Hf4Al2CN (P-3m1, trigonal) by DFT (r2SCAN) => reflectance at a wavelength of 450 nm 47 %, reflectance at a wavelength of 550 nm 45 %, reflectance at a wavelength of 633 nm 45 %, reflectance at a wavelength of 650 nm 45 %